Computed values

According to r2SCAN, Y2CuS4 (P21/c) has a C44 of 19.2 GPa, a C55 of 20.0 GPa, a C66 of 36.3 GPa, a C15 of 0.0 GPa, a C25 of 15.4 GPa and a C35 of 14.2 GPa.

According to r2SCAN, BaPd3Ga2 (P6/mmm, No. 191) has a C11 of 148 GPa, a C12 of 61.5 GPa, a C13 of 79.7 GPa, a C33 of 190 GPa and a C44 of 42.3 GPa.

According to r2SCAN+U, Ni9O10 (P-1) has a C44 of 92.0 GPa, a C55 of 98.6 GPa, a C66 of 103 GPa, a C14 of -1.7 GPa, a C15 of 16.1 GPa and a C16 of -9.9 GPa.

According to r2SCAN, BiNbO4 (C2/c) has a C46 of -11.6 GPa.

According to r2SCAN, half-Heusler TaCoSn has a C11 of 336 GPa, a C12 of 102 GPa and a C44 of 83.5 GPa.

According to r2SCAN+rVV10, Y2BC (C2/m, No. 12) has a C11 of 79.9 GPa, a C12 of 31.6 GPa, a C13 of 31.3 GPa, a C22 of 156 GPa, a C23 of 20.7 GPa and a C33 of 237 GPa.

According to r2SCAN, Na2Zn3F8 (C2/m, No. 12) has a C11 of 78.8 GPa, a C12 of 32.3 GPa, a C13 of 39.8 GPa, a C22 of 101 GPa, a C23 of 48.6 GPa and a C33 of 89.8 GPa.

According to r2SCAN, Ca2Cu2Zn3 (C2/m, No. 12) has a C11 of 77.7 GPa, a C12 of 40.0 GPa, a C13 of 27.2 GPa, a C22 of 102 GPa, a C23 of 66.1 GPa and a C33 of 103 GPa.

At the r2SCAN level, W2Ga2Al7 (C2/m) shows a C44 of 78.6 GPa, a C55 of 72.5 GPa, a C66 of 61.3 GPa, a C15 of 25.3 GPa, a C25 of -5.0 GPa and a C35 of 8.9 GPa.

At the r2SCAN level, CoIr4Al5 (P4/mmm, No. 123) shows a C11 of 415 GPa, a C12 of 146 GPa, a C13 of 162 GPa, a C33 of 340 GPa, a C44 of 146 GPa and a C66 of 146 GPa.

At the r2SCAN level, YWN3 (Ama2, No. 40) shows a C11 of 326 GPa, a C12 of 113 GPa, a C13 of 87.2 GPa, a C22 of 203 GPa, a C23 of 72.3 GPa and a C33 of 183 GPa.

At the r2SCAN+rVV10 level, GaS (C2/m, No. 12) shows a C44 of 18.4 GPa, a C55 of 20.5 GPa, a C66 of 21.8 GPa, a C15 of 12.5 GPa, a C25 of 10.7 GPa and a C35 of 21.0 GPa.

At the r2SCAN level, Mg3Zr2NbN6 (C2/m, No. 12) shows a C46 of 35.1 GPa.

According to r2SCAN, Mg4Ir2B3 (C2/m, No. 12) has a C46 of 4.8 GPa.

At the r2SCAN level, CuAu2Zn6 (C2/m, No. 12) shows a C44 of 52.4 GPa, a C55 of 28.7 GPa, a C66 of 56.2 GPa, a C15 of 13.5 GPa, a C25 of -6.2 GPa and a C35 of -9.9 GPa.

At the r2SCAN level, Ca2MgIr4P3 (P-4m2) shows a C11 of 227 GPa, a C12 of 128 GPa, a C13 of 122 GPa, a C33 of 237 GPa, a C44 of 63.4 GPa and a C66 of 93.7 GPa.

At the r2SCAN+rVV10 level, BaAuBi (P63/mmc, No. 194) shows a C11 of 106 GPa, a C12 of 50.4 GPa, a C13 of 21.9 GPa, a C33 of 55.7 GPa and a C44 of 23.6 GPa.

At the r2SCAN level, LuAsSe (Pnma) shows a C44 of 90.3 GPa, a C55 of 42.5 GPa and a C66 of 42.3 GPa.

At the r2SCAN level, Sc2Pd2Ga3 (C2/m, No. 12) shows a C44 of 76.2 GPa, a C55 of 53.5 GPa, a C66 of 35.9 GPa, a C15 of 4.2 GPa, a C25 of -6.0 GPa and a C35 of 18.6 GPa.

At the r2SCAN+U level, Co7(HPO4)4(PO4)2 (P-1, No. 2) shows a C24 of 0.8 GPa, a C25 of -4.0 GPa, a C26 of 0.6 GPa, a C34 of -4.1 GPa, a C35 of -13.1 GPa and a C36 of -1.0 GPa.

At the r2SCAN+rVV10 level, ordered BaTe0.75S0.25 (Pmmm, No. 47) shows a C44 of 12.9 GPa, a C55 of 36.7 GPa and a C66 of 12.9 GPa.

According to r2SCAN, PdCu6Au5 (Immm) has a C11 of 216 GPa, a C12 of 144 GPa, a C13 of 140 GPa, a C22 of 179 GPa, a C23 of 144 GPa and a C33 of 215 GPa.

At the r2SCAN level, Eu3Ga4Ge6 (C2/m) shows a C46 of -2.6 GPa.

According to r2SCAN, CuInAl4S8 (R3m, No. 160) has a C11 of 161 GPa, a C12 of 60.4 GPa, a C13 of 50.9 GPa, a C33 of 180 GPa, a C44 of 39.6 GPa and a C14 of 18.1 GPa.

According to r2SCAN, Mn8Ga4CN3 (P-3m1, No. 164) has a C11 of 171 GPa, a C12 of 57.8 GPa, a C13 of 43.0 GPa, a C33 of 211 GPa, a C44 of 82.6 GPa and a C14 of 0.1 GPa.

At the r2SCAN level, MnCu7 (Fm-3m) shows a C11 of 188 GPa, a C12 of 129 GPa and a C44 of 88.4 GPa.

At the r2SCAN level, Ti5Ta5Nb2 (P-1, No. 2) shows a C44 of 46.5 GPa, a C55 of 33.8 GPa, a C66 of 41.3 GPa, a C14 of 4.6 GPa, a C15 of -4.1 GPa and a C16 of 2.9 GPa.

According to r2SCAN, Ba2Sr2Pd3 (C2/m, No. 12) has a C44 of 20.0 GPa, a C55 of 10.0 GPa, a C66 of 7.1 GPa, a C15 of 3.4 GPa, a C25 of 0.2 GPa and a C35 of -10.3 GPa.

At the r2SCAN level, SrMg3In2 (C2/m) shows a C46 of 0.3 GPa.

According to r2SCAN, La4Cu6MgS10 (P-1, No. 2) has a C24 of 0.2 GPa, a C25 of -4.4 GPa, a C26 of -0.1 GPa, a C34 of 3.7 GPa, a C35 of 4.1 GPa and a C36 of -6.0 GPa.

At the r2SCAN+U and HSE06 level, CuMg2Co3O8 (R3m, No. 160) shows a C11 of 335 GPa, a C12 of 143 GPa, a C13 of 119 GPa, a C33 of 314 GPa, a C44 of 43.4 GPa and a C14 of 21.7 GPa.

According to r2SCAN+rVV10, Y4AlTe3 (Cmmm, No. 65) has a C44 of 20.4 GPa, a C55 of 67.6 GPa and a C66 of 24.3 GPa.